First-principles data

At the r²SCAN level, the (103) facet of Pd2YbSi2 in I4/mmm, #139 (top layer Pd, then Si) shows a work function of 4.08 eV.
According to r²SCAN, the (01-12) facet of Zr2Mg in R-3m, #166 (top layer half a layer of Mg, then Zr) has a work function of 3.82 eV.
According to r²SCAN, the (10-11) facet of IrRu2Ba3O9 in R-3m, #166 (top layer half a layer of BaO, then Ba) has a work function of 2.90 eV.
According to r²SCAN, the (131) facet of Al4Ba7Ge9 in Fmm2, #42 (top layer Ba, then BaAlGe) has a work function of 2.95 eV.
At the MS1 level, the (100) facet of Au2Sr4N in I4/mmm, #139 (7.6 Å film) shows a work function of 2.48 eV.
According to BEEF-vdW, the (101) facet of Co2NdP2 in I4/mmm, #139 (7.1 Å film) has a work function of 4.63 eV.
According to r²SCAN, the (100) surface of Mn6Co5Ga in Cmmm has a work function of 4.36 eV.
According to r²SCAN, the (001) facet of AgCu3 in P4/nmm, #129 has a work function of 4.34 eV.
According to r²SCAN, the (100) facet of ZnCu2Pt in P4/mmm, #123 (top layer half a layer of CuZn, then PtCu) has a work function of 4.33 eV.
According to r2SCAN+D3(BJ)-ATM, the (100) facet of Zn4Mg5 in I4/mmm, #139 (4.4 Å film) has a work function of 3.75 eV.
At the r2SCAN+rVV10 level, the (100) facet of lanthanum bismuthide (LaBi) in Fm-3m, #225 shows a work function of 3.82 eV.
According to r²SCAN, the (411) surface of TaPd8 in I4/mmm has a work function of 4.77 eV.
At the r²SCAN level, the (11-20) facet of Mo6ErS8 in R-3, #148 shows a work function of 5.23 eV.
According to r2SCAN+D3(BJ)-ATM, the (110) surface of RhO2 in Pa-3 (10.2 Å film) has a work function of 5.67 eV.
At the r²SCAN level, the (101) facet of IrMnZr in Imma, #74 (top layer Zr, then Mn) shows a work function of 3.96 eV.
At the r²SCAN level, the (100) facet of Sn7Co3 in Im-3m, #229 (no spin) shows a work function of 4.46 eV.
According to r²SCAN, the (010) facet of BePd3 in Cmcm, #63 (top layer Pd, then 2 Pd) has a work function of 4.80 eV.
At the HSE06 level, the (010) facet of Ir2LaSrGe4 in Amm2, #38 (11.0 Å film) shows a work function of 3.76 eV.
According to r²SCAN, the (131) facet of Sc5S6 in C2/m, #12 (top layer Sc5S6, then Sc5S6) has a work function of 3.14 eV.
At the r²SCAN level, the (201) surface of WRe3 in P42/mmc shows a work function of 4.72 eV.
According to r²SCAN, the (110) surface of Ti3WIr2 in Cmmm (ending in half a plane of Ti over Ir, Ti and W) has a work function of 4.00 eV.
At the PBEsol level, the (110) facet of Zn3Pd2Ti in P4mm, #99 (9.0 Å film) shows a work function of 4.59 eV.
According to r²SCAN, the (10-14) facet of Au6Ca2Si3 in R-3c, #167 has a work function of 3.68 eV.
According to LDA, the (10-11) surface of Ir2Pd3 in R-3m (9.4 Å film) has a work function of 5.29 eV.
According to LDA, a film, in (100) orientation, of Bi2AuSr (about 7 Å thick (on the ordered crystal's own axes)) has a work function of 3.38 eV.
According to r²SCAN, the (31-1) surface of Hf2Mo2C3 in C2/m has a work function of 3.77 eV.
At the LDA level, the (001) facet of CoIr2 in C2/m, #12 (12.0 Å film) shows a work function of 5.19 eV.
According to r²SCAN, the (110) facet of Pt3Co2 in I4/mmm, #139 (5.7 Å film) has a work function of 5.21 eV.
According to r²SCAN, the (111) facet of Mo4Ta5B2 in Cmmm, #65 has a work function of 4.60 eV.
At the WC level, the (11-20) facet of SnCd2S2Se in P3m1, #156 (5.9 Å film) shows a work function of 4.48 eV.
At the r²SCAN level, the (010) facet of VTi3N4 in Cmmm, #65 (top layer Ti2N2, then TiVN2) shows a work function of 2.83 eV.
At the PBEsol level, the (100) facet of In2Pd5Ge in Pbam, #55 (11.2 Å film) shows a work function of 4.48 eV.